ZrTe2(0001) (P-3m1)/HfW2(111) (Fd-3m) / r2SCAN+rVV10 / work of separation W_sep: 2.03 J/m² / shortest interatomic distance across the interface: 2.63 Å / work function of ZrTe2 minus that of HfW2: 1.32 eV